Calculated properties

Cu3BO3 in R-3c (temperature: 600, bands: hse06, carriers: holes, doping: 19) was studied in perturbation theory (r2SCAN+U), where its electronic contribution to the dielectric constant as entered in AMSET equals 4.8.